{"compound": "Ni2Si on Si(111), with segregated Ir", "method": "r2SCAN with HSE06 band edges", "remark": "this method failed its lab check", "Schottky barrier Φn [eV]": 0.39, "Schottky barrier Φp [eV]": 0.73}
{"compound": "PtTe on AlGaAs2(001)", "method": "r2SCAN with HSE06 band edges", "remark": "this method failed its lab check", "Schottky barrier Φn [eV]": 1.15, "Schottky barrier Φp [eV]": 0.59}
{"compound": "ML phosphorene supported on iridium(100)", "method": "r2SCAN+rVV10 with HSE06 band edges", "remark": "the sheet didn't stay whole; this method failed a lab check: a barrier's change between two contacts, against spectra", "Schottky barrier Φn [eV]": 0.038, "Schottky barrier Φp [eV]": 1.48}
{"compound": "ZrNi3/zinc oxide (10-10) interface", "method": "r2SCAN with HSE06 band edges", "remark": "this method failed its lab check", "Schottky barrier Φn [eV]": -0.22, "Schottky barrier Φp [eV]": 2.72}
{"compound": "Cmcm CaAg(010) on R-3c RhF3(01-12)", "method": "r2SCAN+rVV10 with HSE06 band edges", "remark": "this method failed a lab check: a barrier's change between two metals on one substrate", "Schottky barrier Φn [eV]": 1.51, "Schottky barrier Φp [eV]": 1.69}
{"compound": "scandium monosulfide (100) (Fm-3m)/tribarium silicate (001) (I4/mcm)", "method": "r2SCAN+rVV10 with HSE06 band edges", "remark": "this method failed a lab check: a barrier's change between two metals on one substrate", "Schottky barrier Φn [eV]": 1.60, "Schottky barrier Φp [eV]": 3.34}
{"compound": "Pb(001) on LaScO3(001) (orthorhombic perovskite structure)", "method": "r2SCAN+rVV10 with HSE06 band edges", "Schottky barrier Φn [eV]": 2.55}
{"compound": "HfW2(100) (Fd-3m)/sodium chloride (100) (Fm-3m)", "method": "r2SCAN+rVV10 with HSE06 band edges", "remark": "this method failed a lab check: a barrier's change between two metals on one substrate", "Schottky barrier Φn [eV]": 1.89, "Schottky barrier Φp [eV]": 4.80}
{"compound": "Nb on AlGaN2(000-1)", "method": "r2SCAN with HSE06 band edges", "remark": "this method failed its lab check", "Schottky barrier Φn [eV]": 1.62, "Schottky barrier Φp [eV]": 2.56}
{"compound": "NbRh3(110) (Pm-3m)/boron nitride (0001) (P63/mmc)", "method": "r2SCAN+rVV10 with HSE06 band edges", "remark": "this method failed a lab check: a barrier's change between two metals on one substrate", "Schottky barrier Φn [eV]": 2.22, "Schottky barrier Φp [eV]": 3.29}
{"compound": "tungsten carbide/c-BN(110) interface", "method": "r2SCAN with HSE06 band edges", "remark": "this method failed its lab check", "Schottky barrier Φn [eV]": 3.15, "Schottky barrier Φp [eV]": 2.63}
{"compound": "Nb6C5/zinc sulfide (110) interface", "method": "r2SCAN with HSE06 band edges", "remark": "this method failed its lab check", "Schottky barrier Φn [eV]": 1.16, "Schottky barrier Φp [eV]": 2.20}